C16H20CoO10 [P-1] | r2SCAN+rVV10 | average Bader charge of Co 1.44 e | average Bader charge of H 0.29 e | average Bader charge of C 0.33 e | average Bader charge of O -1.24 e
MgSc₃S [Pm-3m], Fe at the Mg position, 1 in 8 | BLYP | spin polarization near the Fermi level -2.87 % | total spin moment per cell 1.369 μB | highest spin magnetic moment among all atomic sites 2.077 μB
Cu (001) on top of S-terminated Ti₂SC (0001) | r2SCAN+rVV10 | interfacial cleavage energy 2.08 J m-2 | work of adhesion (capped at twice the metal surface energy) 2.08 J m-2 | contact angle 88.4 ° | equilibrium interfacial distance d0 1.99 Å
RaCo2CmO5 [P4/mmm] | r2SCAN+U | shortest Co–O distance 1.99 Å | nearest-neighbour distance d(Cm–O) 2.45 Å | shortest Ra–O distance 2.79 Å
Ra4YbMn3O12 [R-3m] | r2SCAN+U | enthalpy of formation -2.61 eV atom⁻¹
DyFe2B2 [I4/mmm] | DFT-r2SCAN | second-order elastic constant C11 258 GPa | second-order elastic constant C12 202 GPa | second-order elastic constant C13 78.4 GPa | second-order elastic constant C33 163 GPa | second-order elastic constant C44 122 GPa | second-order elastic constant C66 176 GPa
rock-salt zirconium carbide | DFT-r2SCAN | magnetic moment per atom 0.00 Bohr magnetons per atom
ScRh₃Ge₂ [P6₃/mmc] | DFT-r2SCAN | EFG tensor eigenvalue Vzz for Sc -1.33 ×10²¹ V/m² | quadrupole asymmetry parameter for scandium 0.00 | Sc NQCC (absolute value) 7.05 MHz | highest nuclear quadrupole resonance frequency of scandium 1.51 MHz | EFG tensor eigenvalue Vzz for Ge 8.07 ×10²¹ V/m² | quadrupole asymmetry parameter for germanium 0.00